Task: estimate the r2SCAN meta-GGA result for Hf₂TiRu (P4/mmm).
Answer: V_zz(Hf) -1.90 ×10²¹ V/m², EFG asymmetry parameter η at the Hf site 0.00, absolute value of eQV_zz/h at the hafnium nucleus 155 MHz, frequency of the uppermost Hf NQR line 33.2 MHz, V_zz(Ti) 2.66 ×10²¹ V/m² and EFG asymmetry parameter η at the Ti site 0.00

Task: estimate the r2SCAN meta-GGA result for ScMn₆AlGe₅ (P6̄m2).
Answer: V_zz(Sc) -0.36 ×10²¹ V/m², EFG asymmetry parameter η at the Sc site 0.13, absolute value of eQV_zz/h at the scandium nucleus 1.93 MHz, frequency of the uppermost Sc NQR line 0.413 MHz, V_zz(Mn) -5.51 ×10²¹ V/m² and EFG asymmetry parameter η at the Mn site 0.48